Computed values

Nb3KO8 [Cmcm], Ti_{Nb} center, Wyckoff 4c, x = 0, y = 0.76, z = 0.25 by r2SCAN with HSE06 band edges -> number of singly occupied orbitals in the +2 charge state 1, number of singly occupied orbitals in the +1 charge state 0.00, number of singly occupied orbitals in the -1 charge state 0.00
Ge0.6Ta0.4O2.2 glass by r2SCAN+rVV10 (remark: a learned potential made the glass; this method failed its lab check; its conductivities tend to be low) -> 600 K thermal conductivity by the Allen-Feldman (AF) method 0.668 W m-1 K-1